F₈PdTi in C2 by r2SCAN, for its lowest face → specific surface energy 0.34 J/m², surface ionisation energy (IE) for this crystal face 9.27 eV